Computed values

[SevenNet-0 (machine-learned potential)] KRuO3 (P21/m): cell volume V = 149.1 Å³, number of atoms in the cell = 10, volume per atom = 14.91 Å³
[r2SCANh] wurtzite-derived cadmium germanium nitride: cell volume V = 208.2 Å³, number of formula units Z = 4
[PET-OMat-S (machine-learned potential)] Ag7Au2Cu (Pm): cell volume V (Z = 1) = 172.9 Å³, volume per atom = 17.29 Å³
[r2SCAN meta-GGA] VCrSi4 (P2): cell volume V (Z = 3) = 217.6 Å³
[HSE06 hybrid DFT] KNaSeO4 (I-4, tetragonal): cell volume V (14 atoms) = 291.0 Å³
[HSE06+D3] α-Fe2O3 (R-3c): cell volume V (hexagonal axes, Z = 6) = 297.0 Å³, volume per atom = 9.900 Å³
[r2SCAN+rVV10] CuSr2SiI (P6_3/mmc, hexagonal): cell volume V (Z = 2) = 285.2 Å³
[DFT-LDA] chalcopyrite magnesium silicon arsenide (I-42d, tetragonal): cell volume V (Z = 4) = 366.7 Å³
[rev-vdW-DF2] NaNCO (Pm, monoclinic): cell volume V (8 atoms) = 115.9 Å³
[r2SCAN meta-GGA] MgAl4Sb5 (I-4): cell volume V = 604.6 Å³, number of formula units Z = 2
[r2SCAN meta-GGA] AlNaP2S6 (Fdd2, orthorhombic): cell volume V = 1886 Å³, number of atoms in the cell = 80
[r2SCAN meta-GGA] ScB3C3 (Pm-3n, cubic): cell volume V (14 atoms) = 104.7 Å³, volume per atom = 7.480 Å³
[CHGNet 0.3.0+D3(BJ) (machine-learned potential)] C8H10N2 (P2_1/c, monoclinic): cell volume V (40 atoms) = 345.0 Å³
[r2SCAN+SOC] GaTiSc2 (P4/mmm, tetragonal): cell volume V (4 atoms) = 78.96 Å³
[r2SCAN meta-GGA] Tc4Os3Al (P-1): cell volume V (Z = 10) = 1126 Å³, volume per atom = 14.08 Å³
[r2SCAN+rVV10] Lu2BaO4 (Fd-3m, cubic): cell volume V (Z = 8) = 928.5 Å³, volume per atom = 16.58 Å³
[r2SCAN+U] W4LaO12 (Im-3m, cubic): cell volume V = 459.0 Å³, number of formula units Z = 2, volume per atom = 13.50 Å³
[SevenNet-l3i5 (machine-learned potential)] Pd10AlGaAs2 (I4/mmm): cell volume V (28 atoms) = 444.4 Å³
[HSE06 hybrid DFT] IrNi2O5 (P-1, triclinic): cell volume V (16 atoms) = 168.0 Å³, volume per atom = 10.50 Å³
[MACE-MPA-0 (machine-learned potential)] Sn3Ba2O8 (C2/m, monoclinic): cell volume V = 436.0 Å³, number of formula units Z = 2
[GGA-PBE] Mo2TiN3 (P-3m1, trigonal): cell volume V (Z = 1) = 59.64 Å³
[GGA-PBEsol] ZnZr4C2Sb (P-6m2, hexagonal): cell volume V = 136.1 Å³, number of formula units Z = 1
[SevenNet-l3i5 (machine-learned potential)] Bi2AuGa (R3m, rhombohedral): cell volume V (hexagonal axes, Z = 3) = 394.2 Å³
[vdW-DF2] BeSO4 (I-4): cell volume V (12 atoms) = 145.1 Å³
[PBE+U] FeMn2F9 (C2/c, monoclinic): cell volume V (48 atoms) = 760.3 Å³, volume per atom = 15.84 Å³
[r2SCAN meta-GGA] MoGeSi (P4/nmm, tetragonal): cell volume V (Z = 2) = 89.94 Å³
[SevenNet-0 (machine-learned potential)] InCu4Co (F-43m, cubic): cell volume V (Z = 4) = 322.7 Å³
[MS1] B6P2AsSb3 (P3m1, trigonal): cell volume V (Z = 1) = 183.0 Å³
[mBEEF] Y4PSb3 (Cmmm): cell volume V (16 atoms) = 447.9 Å³
[r2SCAN meta-GGA] α-alane (aluminum trihydride): cell volume V (hexagonal axes, Z = 6) = 198.6 Å³
[r2SCAN meta-GGA] Al5NiSc3 (P-62m, hexagonal): cell volume V = 158.0 Å³, number of atoms in the cell = 9
[GGA-PBEsol] Mn3TaZr2 (P4/mmm, tetragonal): cell volume V = 89.63 Å³, number of formula units Z = 1